Compound	Symmetry	Case	Method	Remark	Result
In2Te2S	C2/m	-	r2SCAN+rVV10	-	band gap pressure coefficient 11.8 meV/GPa; calculated change in band gap per unit volumetric strain -0.20 eV; bulk modulus B 16.8 GPa
BaTiGeO$_5$	C2/c, no. 15	-	r²SCAN	-	effective mass of holes at 6° to the bc-plane normal 2.4 m₀; hole band mass in a direction inclined at 6° to [001] 4.5 m₀; hole effective mass along the b axis 9.8 m₀
Y$_6$IrS$_4$	Cmcm, no. 63	-	r²SCAN	-	shortest Y–S bond length 2.72 angstrom; shortest Y–Ir bond length 2.77 angstrom
Cu₂HgSnTe₃Se	Cm, monoclinic	(110) surface plane	the study of adsorption in HSE06+D4 (starting from r2SCAN+rVV10's structures)	-	E$_{ads}$(O) from HSE06+D4 1.59 eV; E$_{ads}$(S) from HSE06+D4 -0.14 eV; ΔE_O* − ΔE_S* at the HSE06-D4 level 1.731 eV
Ba$_2$Ir$_2$Ga$_2$B	C2/m, no. 12	-	r²SCAN	-	plasma frequency 2.88 eV; Fermi velocity v$_F$ (rms) 3.70 ×10⁵ m/s; product of resistivity and mean free path 24.1 ×10⁻¹⁶ Ω m²; ħω_p,min 2.63 eV; ħω_p (max) 3.08 eV; electrical resistivity times electron mean free path (ρ·λ) for transport along the best axis 21.9 ×10⁻¹⁶ Ω m²
monolayer Bi2Se3 on VN(100)	-	-	r2SCAN+rVV10 with HSE06 band edges	this method failed a lab check: a barrier's change between two contacts, against spectra	p-SBH 1.794 eV
Ni15PtZn4	P4/mmm	-	r2SCAN with spin–orbit coupling	-	spin magnetization μ₀M 0.42 T
K$_3$YF$_6$	P2$_1$/c, no. 14	-	PBE0	-	calculated smallest valence-to-conduction band separation at the same k-point 9.47 eV
Y2PdAl	Fm-3m	-	r²SCAN	-	unscreened Drude plasma frequency ħω_p 4.87 eV; ħω of the lowest plasmon 12.10 eV; localised surface plasmon Q factor (−ε$_1$/ε$_2$) for 633 nm light 0.06; total solar absorptance of an opaque surface 48 %; visible light transmittance of a 10 nm film 44 %; avg. Im ε$_{inter}$ for λ from 800 to 2500 nm 15
marcasite-type RuP$_2$	-	-	r2SCAN with spin–orbit coupling	The undoped crystal's own electrons and holes change the coefficient by 10 μV/K or more up to 10¹⁸ per cm³ at 600 K and up to 10¹⁹ at 900 K, and the second set's often at heavier doping and lower temperature too. Those values hang on the gap, and on giving electrons and holes the same relaxation time. r2SCAN usually makes a gap too narrow. HSE06 gives these bands a gap of 1.05 eV	ratio of a-axis electrical conductivity to relaxation time at room temperature without doping 2.4e-05 ×10¹⁸ per Ω m s; ratio of a-axis electrical conductivity to relaxation time at 600 K without doping 0.030 ×10¹⁸ per Ω m s; ratio of a-axis electrical conductivity to relaxation time at 900 K without doping 0.42 ×10¹⁸ per Ω m s; undoped electrical conductivity over relaxation time along the b axis at room temperature 1.9e-05 ×10¹⁸ per Ω m s; undoped electrical conductivity over relaxation time along the b axis at 600 K 0.025 ×10¹⁸ per Ω m s; undoped electrical conductivity over relaxation time along the b axis at 900 K 0.35 ×10¹⁸ per Ω m s
C$_8$H$_8$OS$_2$	P$\bar{1}$, no. 2	-	r2SCAN+rVV10	-	shortest C–H bond length 1.09 angstrom; shortest C–O bond length 1.26 angstrom; C–C nearest-neighbor distance 1.36 angstrom; shortest C–S bond length 1.71 angstrom
NaAg4F7	P1	-	r²SCAN	-	m$_e$* (13° from [011]) 7.2 m₀; m$_e$* (14° from [1$\bar{1}$1]) 16 m₀